Calculated properties

Compound; Space group; System; Method; Result
La2Ru12As7; P-6; -; r2SCAN; "mean Bader charge (La) 1.53 e; mean Bader charge (Ru) -0.13 e; mean Bader charge (As) -0.21 e"
MoCo2Cu; I4/mmm; -; HSE06; "density of states within about 0.2 eV of the Fermi level 0.420 states/eV per atom; mean Fermi velocity 5.183 10⁵ m/s"
Ti8FeNi3; P4/mmm; 57Fe Mössbauer spectrum; r2SCAN; "isomer shift against α-iron (Fe) -0.25 mm/s; quadrupole splitting (Fe) -0.08 mm/s; field gradient Vzz (Fe) -0.51 ×10²¹ V/m²; field gradient's asymmetry (Fe) 0.00"
Au2Zn2In; P4/mbm; -; r2SCAN; "colour CIELAB (L*) 92; colour CIELAB (a*) 0.00; colour CIELAB (b*) 0.00; colour CIELAB (C*) 0.00"